* Tl2Fe3S4 (C2/m), point defect V_Fe^{×} (site 1 of 2), 36-atom cell: r²SCAN average displacement of first-nearest-neighbor atoms away from the defect site 0.081 Å, maximum change in position of a host atom 0.318 Å
* RbKCrS3 (C2/c): r2SCAN+rVV10 chromium site moment 2.01 μB
* Ti4Ni15Sb (P4/mmm): r²SCAN 400–700 nm absorption cross section per volume of a sphere in water in the small-particle limit 8.6 μm²/μm³, 700–1350 nm absorption cross section per volume of a sphere in water in the small-particle limit 2.1 μm²/μm³
* LaNb3O9 (C2/m): r²SCAN E above hull 26 meV/atom, E_coh per atom 6.87 eV/atom, volumetric mass density 5.07 g/cm^3
* La4AgAu3 (Pm): r²SCAN elastic stiffness C44 22.8 GPa, elastic stiffness C55 12.2 GPa, elastic stiffness C66 24.0 GPa, elastic stiffness C15 -0.1 GPa, elastic stiffness C25 0.4 GPa, elastic stiffness C35 -0.6 GPa
* Ta4CN3 (Cmm2): r²SCAN computed VBM–CBM gap 0.00 eV
* ScAl2N3 (Cm), point defect Y_Sc (site 2 of 2), 1 in 6: CAM-B3LYP computed maximum gap around the Fermi energy 7.844 eV, computed HOMO-LUMO gap 7.844 eV
* Be3Zn3S5Se (P3m1): GGA-PBEsol computed direct band gap 2.212 eV